Simulation summary

Task: estimate the r²SCAN+rVV10 with HSE06 band edges result for Ag(001) on AlN(11−20) (wurtzite structure).
Answer: electron barrier 2.91 eV

Q: What does r²SCAN with HSE06 band edges give for the interface between VSi2 and 4H-SiC(0001) (remark: this method failed its lab check)?
A: The electron barrier is 1.40 eV and the hole barrier is 1.73 eV.